Calculated properties

Q: What does r2SCAN meta-GGA give for LuB12 (space group Fm-3m, no. 225)?
A: The net magnetic moment is 0.00 μB per formula unit.

Q: What does HSE06+D3 give for PtSnGe2As4 (space group I-42m, no. 121)?
A: The net moment is 0.00 μB/formula unit.

Task: estimate the r2SCAN meta-GGA result for Mn2RuGe (space group F-43m, no. 216).
Answer: net magnetic moment 0.00 μB per formula unit

Task: estimate the r²SCAN+rVV10 result for Nd4CN3 (space group Pm-3m) (remark: 4f moments left out).
Answer: net moment per formula unit 0.00 μB